DFT results

Task: estimate the r2SCAN meta-GGA result for a neutral Au vacancy in Sr3Au2 (space group R-3) (Au-rich).
Answer: ΔEf 1.79 eV

Q: What does r2SCAN+rVV10 give for I4/mmm In(101)/Pm-3m ScAl3(100), coincidence cell 4?
A: The interfacial work of separation is 1.61 J/m2, the minimum atom–atom distance between film and substrate is 2.90 angstrom and the work function of In minus that of ScAl3 is 0.150 eV.